Calculated properties

Task: estimate the r2SCAN with HSE06 band edges result for a Li_Ca center in clinopyroxene CaMgGe2O6 (in the growth environment that most promotes this defect).
Answer: formation energy with Fermi level at valence band top (charge +2) 1.07 eV, formation energy with Fermi level at valence band top (charge 0) 1.66 eV and formation energy with Fermi level at valence band top (charge -1) 3.14 eV

Task: estimate the r2SCAN with HSE06 band edges result for a F_O center in indium monoxide (InO) (I4/mmm, tetragonal).
Answer: transition level above valence band (+1/0) 1.61 eV and transition level below conduction band (+1/0) 0.02 eV

Q: What does BEEF-vdW give for TiCo intermetallic (Pm-3m, cubic) (ε_biax = -2% in the (110) plane)?
A: The volume is 13.0 Å³ per atom.

Q: What does DFT-r2SCAN give for Al6P3As2Sb (Pmm2) (on the lattice of Ga6P3As2Sb)?
A: The calculated band gap is 1.04 eV.

Task: estimate the DFT-r2SCAN result for Ti6RhGa intermetallic (Amm2, orthorhombic).
Answer: net moment 0.00 μB per atom

Q: What does r2SCAN+rVV10 give for tripotassium sodium disulfate (K3Na(SO4)2) (P-3m1, trigonal)?
A: The net moment is 0.00 μB per atom.

Task: estimate the DFT-HSE06 result for OsSbTe (P21/c).
Answer: calculated least direct gap 1.78 eV

Task: estimate the DFT-r2SCAN result for Sr4Li4AsPBi2 (P-6m2).
Answer: energy of formation -1.06 eV per atom

Q: What does r2SCAN+rVV10 give for I4/mmm Ba2SnO4(001) on I-42d AgInTe2(001)?
A: The work of separation is 0.351 J/m², the shortest distance across is 2.37 Å and the interface dipole is -2.33 eV.

Task: estimate the r2SCAN+rVV10 result for Bi2OS2(001) (P4/nmm) grown on strontium zirconate (010) (Pnma).
Answer: work of separation 1.17 J/m², shortest distance across 2.75 Å and interface dipole 0.64 eV

Q: What does DFT-r2SCAN give for vanadium nickel silicide (V6Ni16Si7) (Fm-3m, cubic) (remark: In frozen waves, with the same functional and other k-points, the mode nearest to the one at 119 cm⁻¹ lies at 129, so that frequency is doubtful)?
A: The highest mode slope is 4.3 cm-1/GPa, the highest mode Gruneisen parameter is 1.77, the least Gruneisen parameter of modes from 50 cm-1 is 0.4 and the bulk modulus is 202 GPa.

Q: What does r2SCAN+rVV10 give for Co3Pt intermetallic (Pm-3m, cubic)?
A: The energy of formation is -0.10 eV per atom.

Q: What does DFT-PBEsol give for Nb4Pt3Rh intermetallic (Pmmm, orthorhombic)?
A: The lowest optical phonon at the zone centre (negative if imaginary) is 99.24 cm⁻¹.

Task: estimate the DFT-r2SCAN result for Co4Pd3Ni intermetallic (Immm, orthorhombic).
Answer: volume 12.5 Å³ per atom

Q: What does r2SCAN+rVV10 give for In2Hf3Se6 (C2/m)?
A: The nearest neighbours (Hf–Se) is 2.68 Å and the nearest neighbours (In–Se) is 3.18 Å.

Q: What does DFT-r2SCAN give for Cs2RbFe(CN)6 (P21/c)?
A: The highest phonon frequency is 2178 cm-1, the mean phonon frequency is 477 cm-1, the Debye temperature of the mean phonon frequency is 915 K, the widest phonon gap is 1573 cm-1, the zero point energy is 88.7 meV/atom and the isochoric specific heat at 298 K is 0.535 J/(g K).